First-principles data

Calculations on Cu2HfO5 in #1 with DFT (r2SCAN) (remark: the magnetic order is undecided) yield a net magnetisation per formula unit of 0.50 μ_B.

Calculations on Lu2HgF8 in #63 with hybrid DFT (HSE06) yield a magnetic moment per formula unit of 0.00 μB.

With DFT (r2SCAN), we obtain for ThFeNi4 in #65 a total spin moment of 3.86 μB/formula unit.

Calculations on HfVTiO6 in #156 with DFT-PBEsol (remark: another spin order may be lower) yield a total magnetic moment of 1.00 μB/formula unit.

Calculations on MoTlO4 in #65 with DFT-PBEsol (remark: another spin order may be lower) yield a net magnetic moment of 0.81 μB per formula unit.

Calculations on Mn4Al3B2 in #123 with DFT-PBE (remark: another spin order may be lower) yield a total magnetic moment of 4.78 μB/formula unit.

With r2SCAN+rVV10, we obtain for LuVBi2 in #164 (remark: the magnetic order is undecided) a total magnetic moment of 0.00 μB/formula unit.

With DFT (r2SCAN), we obtain for Be9BO9N in Cm a net magnetic moment of 0.00 μB per formula unit.

Calculations on Pb2AlSbO6 in Fm-3m with DFT (r2SCAN) yield a net moment of 0.00 μB/formula unit.

With r2SCAN+rVV10, we obtain for FeGa2S5 in #62 a net moment per formula unit of 0.00 μB.

Calculations on YNi4Zn in #65 with DFT (r2SCAN) yield a magnetic moment per formula unit of 0.00 μB.

Calculations on K2SrAu3Sb3 in #193 with r2SCAN+rVV10 yield a magnetic moment per formula unit of 0.00 μB.

With r2SCANh, we obtain for In3AlP4 in #215 a magnetic moment per formula unit of 0.00 μB.

With r2SCAN+rVV10, we obtain for Fe3Co2Ni in P-3m1 a total spin moment per formula unit of 13.54 μB.

With hybrid DFT (HSE06), we obtain for Cu4CrFeSi2Se8 in Amm2 (remark: another spin order may be lower) a total spin moment per formula unit of 8.0 μB.

With DFT (r2SCAN), we obtain for PbMo6Se8 in R-3 a total spin moment of 0.00 μB/formula unit.